Computed values

| crystal | space group | theory | remark | result |
|---|---|---|---|---|
| K2Ag2GeSe4 | Fddd | DFT (PBEsol) | - | unit cell volume (72 atoms) 1933 Å³ |
| Cs-Ag compound Cs5Ag3 | P3m1 | DFT (PBE) | - | unit cell volume (Z = 1) 553.9 Å³ |
| AlB5N6 | Amm2 | GFN1-xTB (tight binding) | doubtful: it relaxed to a cell whose proportions differ from the given one's by over 8% | unit cell volume (24 atoms) 263.8 Å³ |
| Cd4SeO3 | P-43m | PET-OMat-S (machine-learned potential) | - | volume of the unit cell 157.5 Å³; number of atoms in the cell 8 |
| strontium silver selenide SrAg2Se2 | I4/mmm | DFT-LDA | - | unit cell volume 217.4 Å³; number of formula units Z 2 |
| ordered Na0.75Li0.25Br | Pm-3m | PET-OMAD-S (machine-learned potential) | - | volume of the unit cell 197.8 Å³; number of atoms in the cell 8 |
| Cd-Sc-Bi compound CdScBi | P4/nmm | r2SCAN meta-GGA | - | unit-cell volume 158.9 Å³; number of atoms in the cell 6; volume per atom 26.48 Å³ |
| Cu3AsS4 | Pmn21 | r2SCANh | - | cell volume 289.3 Å³; number of atoms in the cell 16 |
| beryllium silver tin telluride BeAg2SnTe4 | I-42m | r2SCAN+D3(BJ)-ATM | - | cell volume 478.0 Å³; number of atoms in the cell 16 |
| Rh6Al7 | R-3m | DFT (PBE) | - | unit cell volume (hexagonal axes) 557.7 Å³; number of atoms in the cell 39 |
| Li3Al2 | R-3m | AM05 | - | unit cell volume (hexagonal axes, Z = 3) 238.2 Å³ |
| strontium calcium oxide Sr3CaO4 | Pm-3m | HSE06 hybrid DFT | - | unit cell volume 130.9 Å³; number of formula units Z 1 |
| zirconium titanium vanadium silicide ZrTiVSi6 | Cm | PET-OMAD-S (machine-learned potential) | doubtful: it relaxed to a cell whose proportions differ from the given one's by over 8% | unit-cell volume 258.0 Å³; number of formula units Z 2; volume per atom 14.33 Å³ |
| gallium aluminum antimonide Ga2AlSb3 | I-4m2 | DFT (PBE) | - | volume of the unit cell 361.1 Å³; number of atoms in the cell 12 |
| chromium molybdenum oxide Cr2MoO9 | P4/mmm | DFT (PBE) | - | unit-cell volume 151.3 Å³; number of formula units Z 1; volume per atom 12.61 Å³ |
| lithium magnesium iridium hydride LiMgIrH6 | F-43m | r2SCAN meta-GGA | - | volume of the conventional unit cell (36 atoms) 287.3 Å³ |